{"formula": "SiO₂/Si(001) graded interface with Hf substituted for Si", "case": "2D concentration of 1.69×10¹⁴ atoms per cm²", "xc": "DFT (r2SCAN)", "remark": "a nearly equal site gives another shift; an idealized interface; this method failed its lab check", "segregation energy from bulk Si [eV]": -3.68, "upward shift of the SiO₂ band edges relative to silicon caused by the dopant [eV]": 0.38}
{"formula": "As_Si at the NiSi(101)/Si(111) interface", "case": "2D concentration of 0.97×10¹⁴ atoms per cm²", "xc": "DFT (r2SCAN)", "remark": "an idealized interface; this method failed its lab check", "segregation energy from bulk Si [eV]": -1.06, "E(solute at interface) − E(solute in bulk NiSi) [eV]": -1.31, "change in the conduction-band Schottky barrier with dopant segregation (doped − undoped) [eV]": 0.02}
{"formula": "ZrB₂(0001)/GaN(0001) interface with Si substituted for Ga", "case": "2D concentration of 2.85×10¹⁴ atoms per cm²", "xc": "DFT (r2SCAN)", "remark": "the reference site may not be converged; a lone dopant may differ; an idealized interface; this method failed its lab check on Si and Ge", "E(solute at interface) − E(solute in bulk GaN) [eV]": -1.34}
{"formula": "Al- or Ga-site Si at the Al₀.₂₅Ga₀.₇₅N-on-GaN(0001) interface", "case": "2D concentration of 0.95×10¹⁴ atoms per cm²", "xc": "DFT (r2SCAN)", "E(solute at interface) − E(solute in bulk GaN) [eV]": 0.05, "E(solute at interface) − E(solute in bulk Al₀.₂₅Ga₀.₇₅N) [eV]": -0.06}